| Compound | Space group | Theory | Average volume per atom [Å^3/atom] |
|---|---|---|---|
| Ga4AgIr3Sr2 | P-4m2 | DFT (r2SCAN) | 19.5 |